Compound	Symmetry	Case	Functional	Remark	Result
Cd₂TeS	R3m, rhombohedral	electrons in the conduction band	r2SCAN + SOC	The undoped crystal's own electrons and holes change the coefficient by 10 μV/K or more up to 10¹⁸ per cm³ at 600 K and up to 10¹⁹ at 900 K, and the second set's often at heavier doping and lower temperature too. Those values hang on the gap, and on giving electrons and holes the same relaxation time. r2SCAN usually makes a gap too narrow. HSE06 gives these bands a gap of 0.59 eV	peak relaxation-time-normalized power factor at room temperature 1.2 ×10¹⁰ W/(m K² s); peak relaxation-time-normalized power factor at 600 K 3.5 ×10¹⁰ W/(m K² s); peak relaxation-time-normalized power factor at 900 K 6.7 ×10¹⁰ W/(m K² s)
LaSc2Ga3	P4/mmm	-0.8% biaxial strain in the (001) plane	PBEsol	-	computed Eg 0.00 eV
CaBaPH	P6₃mc, hexagonal	-	r²SCAN	-	directional harmonic mean hole mass ⟨1/mh*⟩⁻¹ 1.737 m0
Ibam Ba2ZnSb2(110) on R-3m RbTbSe2(10-14), fit 2	-	-	r2SCAN+rVV10 with HSE06 band edges	4f levels left out	valence band offset Ev(Ba₂ZnSb₂) − Ev(RbTbSe₂) 2.15 eV; conduction band offset Ec(Ba₂ZnSb₂) − Ec(RbTbSe₂) 0.231 eV
Os₄BaK₂O₁₂	R-3, rhombohedral	-	r2SCAN+rVV10	-	volumetric mass density 6.90 g/cm^3; ΔE vs. competing phases 79 meV/atom; cohesive energy 5.37 eV/atom
V₄NbTi	F-43m, cubic	lattice fixed to that of TiNbCr₄	HSE06	-	density of states within about 0.2 eV of the Fermi energy 1.310 states/eV per atom
V5Ru6Sb	C2/m	-	r²SCAN	-	total magnetic moment per atom 0.00 μB/atom
ZnCu₂Y₃	P-3m1, trigonal	-	r²SCAN	-	ħω_p (intraband, unscreened) 4.05 eV; lowest of the three principal unscreened plasma energies 3.94 eV; lowest plasmon frequency 12.23 eV; −ε1/ε2 at 633 nm 0.15; total solar absorptance of an opaque surface 43 %; daylight transmission at 10 nm thickness 42 %
HfTe₃(10-1) contact on CuGaSe₂(110)	-	-	r2SCAN+rVV10 with HSE06 band edges	this method failed a lab check: a barrier's change between two metals on one substrate	φBn 0.77 eV; φBp 0.60 eV
CrCu₂S₄	I-42m, tetragonal	atomically thin sheet, 2-layer slab	rVV10	-	cleaving energy 0.43 J/m²
NiSn2F6	C2/c	-	r2SCAN+U and HSE06	-	band center of the strongest IR absorption 313 1/cm; infrared intensity IIR of the strongest IR-active phonon 403 km/mol; sum of infrared (IR) band intensities 2856 km/mol; highest polar longitudinal optical phonon frequency 521 1/cm
Ga₂Ti₆N	I4/mmm, tetragonal	-	r²SCAN	-	shortest Ti–N bond length 2.07 Å; shortest Ti–Ga bond length 2.83 Å
w-BN	P63mc	at 600 K	r²SCAN	-	lattice thermal conductivity (kL) 320 W/m·K; isotope-pure lattice thermal conductivity (LTC) 470 W/m·K; lattice thermal conductivity at a crystallite size of 100 nm 190 W/m·K; lattice heat diffusivity 64 mm²/s; ρc_v 4.98 MJ/(m³ K); anharmonic phonon linewidth as a percentage of phonon frequency (weighted by heat capacity) 0.15
ZnRh₄Zr₃	R-3m, rhombohedral	-	r²SCAN	-	principal component of the electric field gradient at the zinc site 0.16 ×10²¹ V/m²; EFG asymmetry parameter η at the Zn site 0.00; abs(CQ) for Zn 0.469 MHz; frequency of the uppermost Zn NQR line 0.141 MHz
Li7Cu2N3	R-3m	-	r2SCAN shifted to the HSE06 gap	-	computed optical absorption onset relative to Eg 0.68 eV; direct absorption onset at α = 10 μm⁻¹ 1.94 eV; ideal PCE at 0.5 μm absorber thickness (direct transitions only) 14.8 %
Sn₂InBa₃O₉	P-3m1, trigonal	-	r²SCAN	-	N(EF) including spin-orbit coupling 0.44 per eV per atom
AgAl	P-6m2	-	r²SCAN	-	ρ × λ (worst axis) 13.8 ×10⁻¹⁶ Ω m²
Al₂Ga₂MgBa	P-3m1, trigonal	-	r²SCAN	-	ρ × λ (worst axis) 26.5 ×10⁻¹⁶ Ω m²
PdSeO₄	C2/c, monoclinic	oxygen interstitial (Oᵢ)	HSE06	further charges may be stable	(0/-) defect level above the top of the valence band 0.96 eV; (0/-) defect level below the bottom of the conduction band 2.35 eV
In₈PdLa₂	P4/mmm, tetragonal	-	r²SCAN	-	average volume per atom 25.5 Å³/atom
Ni₁₇LaCa	R3m, rhombohedral	-	r²SCAN	-	abs(CQ) for La 21.2 MHz; frequency of the uppermost La NQR line 4.54 MHz
α-AuTi	-	-	r²SCAN	-	density of states within about 0.2 eV of the Fermi energy 0.493 states/eV per atom; average band velocity magnitude at EF 4.222 10⁵ m/s
Co₂Nb	P6₃/mmc, hexagonal	(10-10) surface, thickness t = 8.2 Å	r²SCAN	doubtful	WF 4.11 eV
CdBa₂O₃	I4/mmm, tetragonal	lattice fixed to that of Sr₂CdO₃	HSE12	-	average electron effective mass 0.58 m0